- RbKZnSn (P21/m), +1.2% biaxial strain in the (001) plane: hybrid DFT (HSE06) longest distance from Rb to its first shell of neighbours 4.683 Å, strain normal to the (001) plane -1.391 %